Calculated properties

Pb4SSeTe2 in C2 by GFN1-xTB (tight binding) (remark: doubtful: the cells may differ in a second way, such as a distortion that only some of them made, so their differences needn't come from the stated change) => configurational energy (Pmmm ordering taken as zero) -58.81 meV atom⁻¹